| crystal | experiment | theory | local spin moment on Fe [μ_B] |
|---|---|---|---|
| brownmillerite dicalcium ferrite | ordered moment 4.5 μB (for Fe, 4.2 K) | DFT-r2SCAN | 3.74 |